First-principles data

Si0.25Ge0.75/Si0.875Sn0.125 on Si0.25Ge0.75(001)
functional: HSE06 with spin–orbit coupling
calculated E$_g$(Si$_{0.25}$Ge$_{0.75}$): 0.925 eV